First-principles data

Calculations on hcp Al (space group P63/mmc) with rSCAN yield a unit cell volume (2 atoms) of 32.25 Å³ and a volume per atom of 16.12 Å³. With HSE, we obtain for Bi8In3IrTa3SbO28 (space group P1) a unit-cell volume (44 atoms) of 620.4 Å³. Calculations on YFeAl4 (space group P21/m) with r²SCAN yield a volume of the unit cell of 208.4 Å³ and a number of atoms in the cell of 12. With PET-OMat-S (machine-learned potential), we obtain for Zr5Si (space group No. 155) a unit cell volume (hexagonal axes) of 384.7 Å³, a number of atoms in the cell of 18 and a volume per atom of 21.37 Å³. Calculations on LaAgCu4 (space group F-43m) with HSE yield a unit-cell volume (24 atoms) of 395.3 Å³. With r²SCAN, we obtain for NiNb2Ba (space group No. 38) a volume of the unit cell of 4568 Å³, a number of atoms in the cell of 152 and a volume per atom of 30.05 Å³. With GGA-PBEsol, we obtain for PdPtHf2 (space group No. 123) a volume of the unit cell of 71.06 Å³, a number of formula units Z of 1 and a volume per atom of 17.76 Å³. With CHGNet 0.3.0 (machine-learned potential), we obtain for NbMoGe2Si2 (space group F222) a unit cell volume of 361.3 Å³, a number of formula units Z of 4 and a volume per atom of 15.05 Å³. Calculations on Os2Si (space group No. 225) with r²SCAN yield a unit-cell volume (12 atoms) of 177.8 Å³. With r²SCAN, we obtain for InCuAc2 (space group No. 123) a conventional cell volume of 123.6 Å³ and a number of atoms in the cell of 4. Calculations on AgPt4Ba2Sb3 (space group No. 115) with r²SCAN yield a unit cell volume (Z = 1) of 237.9 Å³. With GGA-PBEsol, we obtain for GaCuZn2S4 (space group No. 121) a cell volume of 300.2 Å³ and a number of formula units Z of 2.